| Compound | Space group | Functional | Result |
|---|---|---|---|
| galena (PbS) | Fm-3m, cubic | r2SCAN | conventional cell volume 213.3 Å³; number of formula units Z 4; volume per atom 26.66 Å³ |
| La3GaC | Pm-3m, cubic | r2SCAN | conventional cell volume 139.5 Å³; number of formula units Z 1 |
| Cu5Al2 | R-3m, rhombohedral | r2SCAN | cell volume V (hexagonal axes) 262.3 Å³; number of formula units Z 3 |
| Cd3Te2S | Cc | r2SCAN | volume of the unit cell 757.4 Å³; number of atoms in the cell 24 |
| Al4N3As | Cm, monoclinic | SOGGA11 | unit cell volume (16 atoms) 206.7 Å³; volume per atom 12.92 Å³ |
| Cs2MoCl6 | I4/mmm | r2SCAN | unit cell volume 560.0 Å³; number of formula units Z 2 |
| AgFeRh4Al2 | P4/mmm, tetragonal | PBEsol | volume of the unit cell 109.4 Å³; number of atoms in the cell 8 |
| Cs2PbZnF6 | P-3m1, trigonal | PBE0 | unit-cell volume 232.3 Å³; number of atoms in the cell 10 |
| SrAlPbH | P3m1, trigonal | r2SCAN | volume of the conventional unit cell (Z = 1) 92.44 Å³; volume per atom 23.11 Å³ |
| Cd3SnTe4 | P4/mmm, tetragonal | PET-OMAD-S (machine-learned potential) | cell volume V 222.9 Å³; number of formula units Z 1 |
| La2PTe | R-3m, rhombohedral | r2SCAN+SOC | unit cell volume (hexagonal axes, 12 atoms) 370.9 Å³ |
| BaZrSe2 | P63/mmc, hexagonal | SevenNet-l3i5 (machine-learned potential) | volume of the unit cell (Z = 2) 213.5 Å³; volume per atom 26.69 Å³ |
| ordered Ba0.5Sr0.5Ge0.5Si1.5 | Pnma, orthorhombic | r2SCAN | conventional cell volume (24 atoms) 666.0 Å³ |
| Zr3Pd | Pm-3n, cubic | PBEsol | volume of the unit cell 158.2 Å³; number of formula units Z 2 |
| MgRh4Zn3 | P4/mmm, tetragonal | r2SCAN | unit cell volume 108.9 Å³; number of formula units Z 1 |
| Ba6Ge25 | P4132, cubic | revPBE | unit cell volume 3331 Å³; number of formula units Z 4 |
| Si5Ge3 | P-43m | r2SCAN | volume of the unit cell 168.1 Å³; number of formula units Z 1 |
| TiZr2S3Se3 | P3m1, trigonal | rev-vdW-DF2 | unit cell volume (9 atoms) 203.4 Å³ |
| AlInGa4As6 | Cm | PBEsol | unit cell volume (Z = 2) 564.8 Å³ |
| Sn3PtTe8 | C2/m | PBE+D3(BJ) | unit cell volume (Z = 2) 683.8 Å³ |
| K12Cd5BeTe11 | P1, triclinic | r2SCAN+rVV10 | unit cell volume 1081 Å³; number of formula units Z 1 |
| L12 TaCo3 | Pm-3m | r2SCAN | volume of the unit cell 46.67 Å³; number of atoms in the cell 4 |
| PuIn2 | Fd-3m | r2SCAN | volume of the conventional unit cell (Z = 8) 616.0 Å³; volume per atom 25.67 Å³ |
| LaBiO4 | I41/a | r2SCAN | unit cell volume 359.8 Å³; number of atoms in the cell 24; volume per atom 14.99 Å³ |
| Zr2Ti2Ru | R-3m, rhombohedral | MACE-MPA-0 (machine-learned potential) | cell volume (hexagonal axes) 275.1 Å³; number of atoms in the cell 15; volume per atom 18.34 Å³ |
| CaPtSb2 | P4/nmm, tetragonal | r2SCAN | unit-cell volume (Z = 2) 197.8 Å³ |
| Cs4AlVP4 | I222, orthorhombic | PBE | volume of the conventional unit cell (20 atoms) 693.5 Å³; volume per atom 34.68 Å³ |
| K2GeTe3O12 | R-3m, rhombohedral | r2SCAN | conventional cell volume (hexagonal axes, 54 atoms) 743.6 Å³ |
| Fe2Pd4Ni5 | C2/m, monoclinic | EAM (force field) | unit cell volume (Z = 2) 278.2 Å³; volume per atom 12.65 Å³ |
| ScZrNb4Cu3 | Fmmm, orthorhombic | r2SCAN | unit cell volume (72 atoms) 1227 Å³ |
| ErSiO | R-3m | r2SCAN+rVV10 | unit-cell volume (hexagonal axes, Z = 6) 297.2 Å³ |
| ordered AlP0.5Sb0.5 | P-4m2, tetragonal | r2SCAN | volume of the unit cell (4 atoms) 98.64 Å³; volume per atom 24.66 Å³ |